| Formula | Symmetry | Functional | Energy width ΔE of the hyperbolic window [eV] | Mean imaginary part of the interband dielectric function from 800 to 2500 nm |
|---|---|---|---|---|
| tetragonal Mg2RhIn2 | I41/amd | r2SCAN | 0.00 | 30 |